First-principles data

Zr2TiNi4As4 (space group Pm)
functional: DFT-r2SCAN
shear modulus: 67.7 GPa
Young's modulus: 176 GPa
Poisson ratio: 0.30
density: 7.38 g/cm³
hydrostatic bulk modulus: 144 GPa
universal anisotropy index: 0.09

Ni14NbSc (space group P4/mmm)
functional: DFT-r2SCAN
volume: 11.4 Å³/atom